DFT results

Formula & Space group & Method & C_V at 50 K [J/(mol K)] & C_V at 100 K [J/(mol K)] & C_V at 200 K [J/(mol K)] & C_V at 298 K [J/(mol K)] & C_V at 600 K [J/(mol K)] & C_V at 1000 K [J/(mol K)] \\
\hline
orthorhombic NiP & Pbca & r2SCAN meta-GGA & 5.8 & 20.4 & 37.4 & 43.6 & 48.2 & 49.2 \\
rhombohedral Sr2Re6S11 & R-3c & r2SCAN meta-GGA & 89 & 217 & 367 & 420 & 460 & 469 \\